Calculated properties

Q: What does HSE06 + spin-orbit coupling give for holes in the valence band of rhombohedral BaGa2As2O7 (R32)?
A: The peak relaxation-time-normalized power factor at 300 K is 14 ×10¹⁰ W/(m K² s), the peak relaxation-time-normalized power factor at 600 K is 22 ×10¹⁰ W/(m K² s) and the peak relaxation-time-normalized power factor at 900 K is 24 ×10¹⁰ W/(m K² s).

Task: estimate the HSE06 + spin-orbit coupling result for n-type carriers in hexagonal Sr4Ta2O9 (P63/m).
Answer: peak relaxation-time-normalized power factor at 300 K 2.9 ×10¹⁰ W/(m K² s), peak relaxation-time-normalized power factor at 600 K 6.2 ×10¹⁰ W/(m K² s) and peak relaxation-time-normalized power factor at 900 K 8.4 ×10¹⁰ W/(m K² s)

Q: What does r2SCAN + spin-orbit coupling give for holes in La2Ti3O9 (C2/m)?
A: The peak relaxation-time-normalized power factor at 300 K is 23 ×10¹⁰ W/(m K² s), the peak relaxation-time-normalized power factor at 600 K is 38 ×10¹⁰ W/(m K² s) and the peak relaxation-time-normalized power factor at 900 K is 45 ×10¹⁰ W/(m K² s).

Task: estimate the r2SCAN + spin-orbit coupling result for n-type carriers in 6R-lead iodide.
Answer: peak relaxation-time-normalized power factor at 300 K 6.1 ×10¹⁰ W/(m K² s), peak relaxation-time-normalized power factor at 600 K 13 ×10¹⁰ W/(m K² s) and peak relaxation-time-normalized power factor at 900 K 19 ×10¹⁰ W/(m K² s)